According to r2SCAN+rVV10, CoVSe4 [#8] has a sunlight absorbed by an opaque piece of 57 %, a daylight through a 10 nm film of 27 %, a width of hyperbolic range of 0.00 eV and a mean interband ε2 from 800 to 2500 nm of 13.
According to r2SCAN+rVV10, Ba2SrBi2 [#127] has a sunlight absorbed by an opaque piece of 65 %, a daylight through a 10 nm film of 38 %, a width of hyperbolic range of 0.00 eV and a mean interband ε2 from 800 to 2500 nm of 5.9.
According to r2SCAN+rVV10, HSeF [#1] has a sunlight absorbed by an opaque piece of 66 %, a width of hyperbolic range of 0.70 eV and a mean interband ε2 from 800 to 2500 nm of 12.
At the r2SCAN+rVV10 level, Sr2RhAs [#11] shows a sunlight absorbed by an opaque piece of 58 %, a daylight through a 10 nm film of 34 %, a width of hyperbolic range of 0.00 eV and a mean interband ε2 from 800 to 2500 nm of 9.9.
According to r²SCAN, LaNiN3 [Cmmm] has a sunlight absorbed by an opaque piece of 54 %, a daylight through a 10 nm film of 35 %, a width of hyperbolic range of 0.00 eV and a mean interband ε2 from 800 to 2500 nm of 23.
According to r²SCAN, Sr3WN3 [#176] has a sunlight absorbed by an opaque piece of 78 %, a daylight through a 10 nm film of 65 %, a width of hyperbolic range of 0.09 eV and a mean interband ε2 from 800 to 2500 nm of 4.0.
According to r2SCAN+rVV10, Ca5Sb3 [#193] has a sunlight absorbed by an opaque piece of 64 %, a daylight through a 10 nm film of 35 %, a width of hyperbolic range of 0.00 eV and a mean interband ε2 from 800 to 2500 nm of 2.8.
According to r²SCAN, Ac2Mg6Si3 [#189] has a sunlight absorbed by an opaque piece of 44 %, a daylight through a 10 nm film of 14 %, a width of hyperbolic range of 0.00 eV and a mean interband ε2 from 800 to 2500 nm of 21.